Calculated properties

crystal; symmetry; functional; minimum optical phonon frequency ω_min at the Γ point (imaginary modes negative) [cm^-1]
CaHOBr; P6_3mc, hexagonal; PET-OMAD-S (machine-learned potential); 44.88